At the r²SCAN with HSE06 band edges level, a fluorine-on-oxygen substitution in CdZn$_4$O$_5$ (I$\bar{4}$m2) (site 4f at 0 0.5 0.06, in the growth that favours it most) (remark: further charges may be stable) shows a defect formation energy ΔH$_D$,q (q = +1, E$_F$ = E$_V$) of -1.56 eV.
At the r²SCAN+rVV10 with HSE06 band edges level, antisite zinc on the beryllium sublattice in ZnBeTe$_2$ (Pmn2$_1$) (in the growth that favours it most) shows a defect formation energy ΔH$_D$,q (q = 0, E$_F$ = E$_V$) of -0.01 eV.
At the r²SCAN with HSE06 band edges level, an interstitial ruthenium atom in sapphire (alumina) (in the growth that favours it most) (remark: further charges may be stable) shows a defect formation energy ΔH$_D$,q (q = +2, E$_F$ = E$_V$) of 0.13 eV, a defect formation energy ΔH$_D$,q (q = +1, E$_F$ = E$_V$) of 5.62 eV, a defect formation energy ΔH$_D$,q (q = 0, E$_F$ = E$_V$) of 11.96 eV and a defect formation energy ΔH$_D$,q (q = -1, E$_F$ = E$_V$) of 18.58 eV.
At the r²SCAN+rVV10 with HSE06 band edges level, a cadmium vacancy in MgHg$_2$Cd$_2$Te$_5$ (I$\bar{4}$m2) (in the growth that favours it most) (remark: further charges may be stable) shows a defect formation energy ΔH$_D$,q (q = +4, E$_F$ = E$_V$) of 2.15 eV, a defect formation energy ΔH$_D$,q (q = +3, E$_F$ = E$_V$) of 1.71 eV, a defect formation energy ΔH$_D$,q (q = +2, E$_F$ = E$_V$) of 1.56 eV, a defect formation energy ΔH$_D$,q (q = +1, E$_F$ = E$_V$) of 2.11 eV, a defect formation energy ΔH$_D$,q (q = 0, E$_F$ = E$_V$) of 1.89 eV and a defect formation energy ΔH$_D$,q (q = -2, E$_F$ = E$_V$) of 2.28 eV.
At the r²SCAN with HSE06 band edges level, Fe on Mg's site in Bi6MgO8(SO4)2 (C2) (in the growth that favours it most) shows a defect formation energy ΔH$_D$,q (q = +2, E$_F$ = E$_V$) of -3.02 eV, a defect formation energy ΔH$_D$,q (q = +1, E$_F$ = E$_V$) of -2.35 eV, a defect formation energy ΔH$_D$,q (q = 0, E$_F$ = E$_V$) of 0.08 eV, a defect formation energy ΔH$_D$,q (q = -1, E$_F$ = E$_V$) of 4.66 eV, a defect formation energy ΔH$_D$,q (q = -3, E$_F$ = E$_V$) of 13.07 eV and a defect formation energy ΔH$_D$,q (q = -4, E$_F$ = E$_V$) of 17.94 eV.
At the r²SCAN+rVV10 with HSE06 band edges level, Li vacancy in NaLi2CuBr4 (I-42m) (in equilibrium with the phases into which the crystal would decompose) (remark: further charges may be stable) shows a defect formation energy ΔH$_D$,q (q = 0, E$_F$ = E$_V$) of 0.28 eV and a defect formation energy ΔH$_D$,q (q = -1, E$_F$ = E$_V$) of 1.58 eV.
According to r²SCAN with HSE06 band edges, a lithium-on-zinc substitution in Bi$_2$ZnZrO$_6$ (R3) (in the growth that favours it most) has a defect formation energy ΔH$_D$,q (q = -1, E$_F$ = E$_V$) of 1.85 eV.
According to r²SCAN+rVV10 with HSE06 band edges, In on Cd's site in CuCdAlTe3 (Cm) (in the growth that favours it most) has a defect formation energy ΔH$_D$,q (q = +1, E$_F$ = E$_V$) of -0.15 eV and a defect formation energy ΔH$_D$,q (q = -1, E$_F$ = E$_V$) of 2.33 eV.
According to r²SCAN with HSE06 band edges, an interstitial hydrogen atom in Ba$_2$HfO$_4$ (I4/mmm) (in the growth that favours it most) has a defect formation energy ΔH$_D$,q (q = +1, E$_F$ = E$_V$) of -1.59 eV and a defect formation energy ΔH$_D$,q (q = -1, E$_F$ = E$_V$) of 4.88 eV.
According to r²SCAN with HSE06 band edges, a sodium-on-strontium substitution in α-strontium cyanamide (Pnma) (in the growth that favours it most) (remark: further charges may be stable) has a defect formation energy ΔH$_D$,q (q = 0, E$_F$ = E$_V$) of 2.34 eV and a defect formation energy ΔH$_D$,q (q = -1, E$_F$ = E$_V$) of 3.61 eV.
According to r²SCAN with HSE06 band edges, a fluorine-on-sulfur substitution in KSnPS$_4$ (P2$_1$/c) (site 4e at 0.39 0.75 0.85, in the growth that favours it most) has a defect formation energy ΔH$_D$,q (q = +1, E$_F$ = E$_V$) of -0.45 eV and a defect formation energy ΔH$_D$,q (q = -1, E$_F$ = E$_V$) of 2.06 eV.
At the r²SCAN+rVV10 with HSE06 band edges level, Ge vacancy in β-GeSe2 (P21/c) (site 4e at 0.17 0.15 0.28, in the growth that favours it most) (remark: further charges may be stable) shows a defect formation energy ΔH$_D$,q (q = +2, E$_F$ = E$_V$) of 0.62 eV, a defect formation energy ΔH$_D$,q (q = +1, E$_F$ = E$_V$) of 0.73 eV, a defect formation energy ΔH$_D$,q (q = 0, E$_F$ = E$_V$) of 0.89 eV, a defect formation energy ΔH$_D$,q (q = -1, E$_F$ = E$_V$) of 3.02 eV, a defect formation energy ΔH$_D$,q (q = -2, E$_F$ = E$_V$) of 4.73 eV and a defect formation energy ΔH$_D$,q (q = -3, E$_F$ = E$_V$) of 7.86 eV.
According to r²SCAN with HSE06 band edges, the thorium self-interstitial in dithorium oxide phosphate (Cmce) (in the growth that favours it most) has a defect formation energy ΔH$_D$,q (q = +4, E$_F$ = E$_V$) of -10.15 eV, a defect formation energy ΔH$_D$,q (q = +3, E$_F$ = E$_V$) of -6.29 eV, a defect formation energy ΔH$_D$,q (q = +2, E$_F$ = E$_V$) of -3.72 eV and a defect formation energy ΔH$_D$,q (q = +1, E$_F$ = E$_V$) of 1.45 eV.
At the r²SCAN+rVV10 with HSE06 band edges level, interstitial H in ottemannite Sn2S3 (Pnma) (in the growth that favours it most) (remark: further charges may be stable) shows a defect formation energy ΔH$_D$,q (q = +1, E$_F$ = E$_V$) of 0.45 eV and a defect formation energy ΔH$_D$,q (q = -1, E$_F$ = E$_V$) of 2.42 eV.
At the r²SCAN with HSE06 band edges level, antisite gallium on the lutetium sublattice in Lu$_5$GaS$_9$ (P$\bar{1}$) (site 2i at 0.04 0.19 0.46, in the growth that favours it most) (remark: further charges may be stable) shows a defect formation energy ΔH$_D$,q (q = +2, E$_F$ = E$_V$) of -0.55 eV, a defect formation energy ΔH$_D$,q (q = 0, E$_F$ = E$_V$) of 0.99 eV, a defect formation energy ΔH$_D$,q (q = -1, E$_F$ = E$_V$) of 3.56 eV and a defect formation energy ΔH$_D$,q (q = -2, E$_F$ = E$_V$) of 6.29 eV.
At the r²SCAN with HSE06 band edges level, a samarium-on-mercury substitution in Mg$_2$HgCdS$_4$ (I$\bar{4}$2m) (in the growth that favours it most) shows a defect formation energy ΔH$_D$,q (q = +1, E$_F$ = E$_V$) of -0.39 eV, a defect formation energy ΔH$_D$,q (q = 0, E$_F$ = E$_V$) of 2.15 eV and a defect formation energy ΔH$_D$,q (q = -1, E$_F$ = E$_V$) of 4.80 eV.